{"formula": "CuRh5Sc2Si2", "sg": "P4/mbm, tetragonal", "xc": "r²SCAN", "reflectance at a wavelength of 450 nm [%]": 47, "reflectance at a wavelength of 550 nm [%]": 57, "reflectance at a wavelength of 633 nm [%]": 61, "reflectance at a wavelength of 650 nm [%]": 61}
{"formula": "SnCd2Li4", "sg": "R-3m, rhombohedral", "xc": "r²SCAN", "reflectance at a wavelength of 450 nm [%]": 42, "reflectance at a wavelength of 550 nm [%]": 39, "reflectance at a wavelength of 633 nm [%]": 57, "reflectance at a wavelength of 650 nm [%]": 59}
{"formula": "Cu2Fe", "sg": "I4/mmm, tetragonal", "xc": "r²SCAN", "reflectance at a wavelength of 450 nm [%]": 46, "reflectance at a wavelength of 550 nm [%]": 52, "reflectance at a wavelength of 633 nm [%]": 55, "reflectance at a wavelength of 650 nm [%]": 57}
{"formula": "Sn2Ag", "sg": "I4/mcm, tetragonal", "xc": "r²SCAN", "reflectance at a wavelength of 450 nm [%]": 75, "reflectance at a wavelength of 550 nm [%]": 76, "reflectance at a wavelength of 633 nm [%]": 78, "reflectance at a wavelength of 650 nm [%]": 78}
{"formula": "Nb4InC2P", "sg": "P-6m2", "xc": "r²SCAN", "reflectance at a wavelength of 450 nm [%]": 49, "reflectance at a wavelength of 550 nm [%]": 51, "reflectance at a wavelength of 633 nm [%]": 47, "reflectance at a wavelength of 650 nm [%]": 47}
{"formula": "Au2Mg", "sg": "C2/m, monoclinic", "xc": "r²SCAN", "reflectance at a wavelength of 450 nm [%]": 72, "reflectance at a wavelength of 550 nm [%]": 76, "reflectance at a wavelength of 633 nm [%]": 75, "reflectance at a wavelength of 650 nm [%]": 76}
{"formula": "Au2Pd15La2", "sg": "R-3m, rhombohedral", "xc": "r²SCAN", "reflectance at a wavelength of 450 nm [%]": 55, "reflectance at a wavelength of 550 nm [%]": 56, "reflectance at a wavelength of 633 nm [%]": 56, "reflectance at a wavelength of 650 nm [%]": 56}
{"formula": "ZnIr3Ti2", "sg": "P4/mmm, tetragonal", "xc": "r²SCAN", "reflectance at a wavelength of 450 nm [%]": 51, "reflectance at a wavelength of 550 nm [%]": 51, "reflectance at a wavelength of 633 nm [%]": 52, "reflectance at a wavelength of 650 nm [%]": 53}
{"formula": "niobium digermanide (NbGe2)", "sg": "I4/mmm, tetragonal", "xc": "r²SCAN", "reflectance at a wavelength of 450 nm [%]": 57, "reflectance at a wavelength of 550 nm [%]": 54, "reflectance at a wavelength of 633 nm [%]": 52, "reflectance at a wavelength of 650 nm [%]": 52}
{"formula": "Zn8PdIr2", "sg": "Immm, orthorhombic", "xc": "r²SCAN", "reflectance at a wavelength of 450 nm [%]": 51, "reflectance at a wavelength of 550 nm [%]": 58, "reflectance at a wavelength of 633 nm [%]": 59, "reflectance at a wavelength of 650 nm [%]": 59}
{"formula": "Ru5TaSc4", "sg": "P4/mmm, tetragonal", "xc": "r²SCAN", "reflectance at a wavelength of 450 nm [%]": 46, "reflectance at a wavelength of 550 nm [%]": 45, "reflectance at a wavelength of 633 nm [%]": 50, "reflectance at a wavelength of 650 nm [%]": 51}
{"formula": "Zn8Au3Cu", "sg": "Fmmm, orthorhombic", "xc": "r²SCAN", "reflectance at a wavelength of 450 nm [%]": 67, "reflectance at a wavelength of 550 nm [%]": 80, "reflectance at a wavelength of 633 nm [%]": 81, "reflectance at a wavelength of 650 nm [%]": 81}
{"formula": "Ba2SrGe2", "sg": "C2/c", "xc": "r²SCAN", "reflectance at a wavelength of 450 nm [%]": 49, "reflectance at a wavelength of 550 nm [%]": 41, "reflectance at a wavelength of 633 nm [%]": 40, "reflectance at a wavelength of 650 nm [%]": 40}